DFT results

- Ag4TiS4 (I-42m, no. 121): r²SCAN+rVV10 unit-cell volume (Z = 2) 365.4 Å³, volume per atom 20.30 Å³
- PtAg3Au4 (I4/mmm, no. 139): r2SCAN meta-GGA cell volume V 273.3 Å³, number of formula units Z 2
- FePd8Cu2 (C2/m): PET-OMat-S (machine-learned potential) conventional cell volume (22 atoms) 318.7 Å³
- Rh4Ni (C2/m, no. 12): PET-OMat-S (machine-learned potential) unit cell volume 135.0 Å³, number of atoms in the cell 10